Simulation summary

Task: estimate the r2SCAN result for LaIr$_{2}$Ga$_{5}$ (Immm, #71).
Answer: shortest Ir–Ga bond length 2.37 angstrom and shortest La–Ga bond length 3.37 angstrom

Task: estimate the r²SCAN+rVV10 result for Mg$_{3}$CdTe$_{4}$ (P$\bar{4}$3m, #215).
Answer: shortest Mg–Te bond length 2.79 angstrom and shortest Cd–Te bond length 2.83 angstrom

Q: What does r2SCAN give for SrTiGe$_{3}$ (P6$_{3}$/mmc, #194)?
A: The distance between nearest germanium atoms is 2.57 angstrom, the shortest Ti–Ge bond length is 2.65 angstrom and the shortest Sr–Ge bond length is 3.18 angstrom.

Q: What does r2SCAN give for Sc$_{2}$CuIn (Fm$\bar{3}$m, #225)?
A: The shortest Sc–Cu bond length is 2.96 angstrom and the shortest Sc–In bond length is 2.96 angstrom.

Q: What does r2SCAN give for Mg$_{8}$In$_{5}$Ga (I$\bar{4}$, #82)?
A: The shortest Mg–Ga bond length is 2.73 angstrom and the shortest Mg–In bond length is 2.90 angstrom.

Task: estimate the r2SCAN result for Hf$_{2}$NiZn$_{3}$ (Pmm2, #25).
Answer: distance between nearest zinc atoms 2.42 angstrom, shortest Ni–Zn bond length 2.43 angstrom, shortest Hf–Ni bond length 2.74 angstrom and shortest Hf–Zn bond length 2.77 angstrom

Task: estimate the r²SCAN+rVV10 result for Ta$_{2}$PtS$_{6}$ (C2/m, #12).
Answer: shortest Pt–S bond length 2.33 angstrom and shortest Ta–S bond length 2.48 angstrom

Q: What does r²SCAN+rVV10 give for Cu$_{2}$HgI$_{5}$ (P1, #1)?
A: The shortest Cu–I bond length is 2.54 angstrom and the shortest Hg–I bond length is 2.70 angstrom.

Task: estimate the r2SCAN result for La3AuSi3 (Imm2).
Answer: shortest Au–Si bond length 2.45 angstrom, distance between nearest silicon atoms 2.49 angstrom and shortest La–Si bond length 3.16 angstrom

Task: estimate the r2SCAN result for Ni2GaAl (P4/mmm).
Answer: shortest Ni–Al bond length 2.48 angstrom and shortest Ni–Ga bond length 2.49 angstrom

Q: What does r2SCAN give for DyCuPb (P63mc)?
A: The shortest Cu–Pb bond length is 2.74 angstrom and the shortest Dy–Cu bond length is 2.92 angstrom.

Task: estimate the r2SCAN result for Li$_{8}$RhO$_{6}$ (R$\bar{3}$, #148).
Answer: shortest Li–O bond length 1.87 angstrom and shortest Rh–O bond length 2.04 angstrom

Task: estimate the r²SCAN+rVV10 result for Pb$_{2}$Zr$_{3}$S$_{8}$ (C2/m, #12).
Answer: shortest Zr–S bond length 2.49 angstrom and shortest Pb–S bond length 2.85 angstrom

Q: What does r2SCAN give for Cu3PSe4 (I-42m)?
A: The shortest P–Se bond length is 2.29 angstrom and the shortest Cu–Se bond length is 2.38 angstrom.

Task: estimate the r2SCAN result for K$_{2}$Se$_{2}$O$_{7}$ (C2/c, #15).
Answer: shortest Se–O bond length 1.61 angstrom and shortest K–O bond length 2.73 angstrom

Task: estimate the r2SCAN result for CaIrZn11 (C2/m).
Answer: distance between nearest zinc atoms 2.54 angstrom, shortest Ir–Zn bond length 2.55 angstrom and shortest Ca–Zn bond length 3.13 angstrom